Simulation summary

zirconium barium oxide glass (Zr0.6Ba0.4O1.6) was studied in r²SCAN+rVV10 (remark: a learned potential made the glass), where its dielectric constant (electronic part) equals 3.91 and its static dielectric constant ε0 equals 18.6. Within r²SCAN+rVV10, Se-Sb-Ge glass (20 at.% Sb and 16 at.% Ge, balance Se) (remark: a learned potential made the glass) is found to have a dielectric constant (electronic part) of 7.76 and a static dielectric constant ε0 of 17.5.